TaK$_3$Se$_4$ in I-42m, #121 by HSE06 → energy of formation -1.18 eV per atom
AlInCuLiTe$_4$ in I-4, #82 by optB88-vdW → mean electron mass 0.15 electron masses
Al$_2$SiTe(110) in I-42d, #122 by r2SCAN+rVV10 → surface ionization energy 5.15 eV
Pt$_2$Rh$_2$La$_3$Ge$_4$ in Immm, #71 by r²SCAN (remark: metallic, and in good metals electrons carry most of the heat) → bulk over shear modulus 2.58, longitudinal sound speed 4.38 km/s, transverse sound speed 2.22 km/s, mean sound speed 2.49 km/s, Debye temperature 269 K, minimum lattice thermal conductivity 0.65 W/(m K)
Ge$_4$SeS$_3$ in P-1, #2, F incorporated on the Se sublattice by r2SCAN+rVV10 with HSE06 band edges (remark: further charges may be stable) → classical barrier to nonradiative capture (hole capture at charge -1) 0.25 eV
CuSe$_2$(010) (Pnnm)/TiSi$_2$(010) (Cmcm) interface by r2SCAN+rVV10 → work of separation 2.19 J/m², shortest distance across 2.31 Å, contact potential 1.18 eV
FeCuAg$_2$O$_4$ in P2/m, #10 by r2SCAN+U and HSE06 → electronic permittivity 8.41, ionic permittivity 5.13, refractive index 2.90, birefringence 0.371, reflectance below the gap 0.237, electronic polarisability 16.4 Å³ per formula unit
CdAg$_2$SiSe$_3$S in Cm, #8, Ni incorporated on the Si sublattice by the study of a defect (r2SCAN+rVV10, along one configuration coordinate) → width of the defect's emission band at half its height, at 300 K 0.16 eV
Fe3Al9Si in P63/mmc by r²SCAN → elastic constant (C11) 247 GPa, elastic constant (C12) 83.4 GPa, elastic constant (C13) 48.8 GPa, elastic constant (C33) 245 GPa, elastic constant (C44) 87.5 GPa
MnMgSe$_2$ in P4/mmm, #123, at 2.5 gigapascals by PBEsol (remark: not the ground state) → density of states within about 0.4 eV of the Fermi level 0.299 states/eV per atom, spin polarisation near the Fermi level -2.89 %, largest spin moment on one atom 4.127 μB, magnetocrystalline anisotropy (positive for an easy axis) -0.011 meV/atom, magnetocrystalline anisotropy per volume (positive for an easy axis) -0.095 MJ/m³, orbital moment of the most magnetic element 0.019 μB
Hf$_2$BBi in R-3m, #166 by r²SCAN → permittivity at 633 nm (ε1) -3.1, permittivity at 633 nm (ε2) 25
Pd$_2$Ca$_4$N(100) in I4/mmm, #139, d$_{slab}$ = 7.0 Å by HSE03 (remark: doubtful: it includes the strain energy of another functional's geometry) → surface energy 0.63 J/m²
MoLiPO in Pmma, #51, under biaxial strain of +2.4% in the (100) plane, other dimensions fixed by OFR2 → density of states within about 0.2 eV of the Fermi level 0.640 states/eV per atom, energy relative to the unstrained cell 10.10 meV/atom, mean in-plane stress, positive in tension 3.861 GPa
BaPd(010) (Cmcm)/TaRu(101) (P4/mmm) interface by r2SCAN+rVV10 → work of separation 2.03 J/m², shortest distance across 2.65 Å, contact potential -2.43 eV
Mo$_4$Ta$_8$AsS$_{23}$(001) in Cm, #8, slab: large by r²SCAN → adsorption energy of H by r2SCAN -0.62 eV
FeAs$_2$(101) (Pnnm)/CsAu(100) (Pm-3m) interface by r2SCAN+rVV10 → work of separation 1.14 J/m², shortest distance across 2.53 Å, interface dipole 1.00 eV
Nb10Pb7 in P-31m by r²SCAN → density 10.96 g/cm³, mean distance to the nearest neighbour 2.865 Å, lattice constant a 8.274 Å, lattice constant c 6.081 Å, mean distance from the Pb site to its first shell of neighbours 3.136 Å
WGeAs in C2/m by r²SCAN → plasma frequency 1.45 eV, rms Fermi velocity 3.45 ×10⁵ m/s, resistivity times mean free path 89.1 ×10⁻¹⁶ Ω m², lowest plasma frequency 1.11 eV, highest plasma frequency 1.75 eV, resistivity times mean free path along best axis 64.9 ×10⁻¹⁶ Ω m²
Al$_3$Ag$_2$Sr$_2$ in C2/m, #12 by r²SCAN → nearest neighbours (Ag–Al) 2.62 Å, nearest neighbours (Sr–Ag) 3.24 Å
Co$_2$NiSe$_4$ in Fd-3m, #227 by r²SCAN → interband ε2 (0.5 eV) 74, interband ε2 (0.75 eV) 28, interband ε2 (1 eV) 9.9, interband ε2 (1.25 eV) 16, interband ε2 (1.5 eV) 21, interband ε2 (2 eV) 20
La$_3$BC$_3$ in Cmcm, #63 by r²SCAN → elastic constant (C44) 41.4 GPa, elastic constant (C55) 24.4 GPa, elastic constant (C66) 36.2 GPa
AlZn$_3$Ag$_4$La$_2$ in P-4m2, #115 by r²SCAN → field gradient Vzz (La) 4.75 ×10²¹ V/m², field gradient's asymmetry (La) 0.63, quadrupole coupling size (La) 23.6 MHz, highest NQR line (La) 4.85 MHz, field gradient Vzz (Al) -1.36 ×10²¹ V/m², field gradient's asymmetry (Al) 0.00
Cd$_3$Gd$_2$Ba$_4$S$_{10}$ in Cmc2$_1$, #36 by r2SCAN+rVV10 → band centre from the valence band top (filled shells, Cd 4d) -7.76 eV, electrons per atom (filled shells, S 3p) 5.2, band centre from the valence band top (filled shells, S 3p) -1.60 eV
GaMg$_4$Ca$_5$ in P4/mmm, #123 by r²SCAN → width of hyperbolic range 0.00 eV, mean interband ε2 from 800 to 2500 nm 14